Simulation summary

Crystal  Space group  Case  Functional  Remark  Seebeck coefficient at 600 K (doping 1e+18 per cm³) [μV/K]  Seebeck coefficient at 600 K (doping 1e+19 per cm³) [μV/K]  Seebeck coefficient at 600 K (doping 1e+20 per cm³) [μV/K]  Seebeck coefficient at 600 K (doping 1e+21 per cm³) [μV/K]
Cs2Au2SnS4  Fddd  electrons as charge carriers  r2SCAN with spin–orbit coupling  -  -488  -294  -135  -57
C7H5NO5Sr  P-1  electrons as charge carriers  r2SCAN with spin–orbit coupling  The electrons are so heavy that they may hop rather than move in bands, which the calculation assumes  -767  -569  -370  -168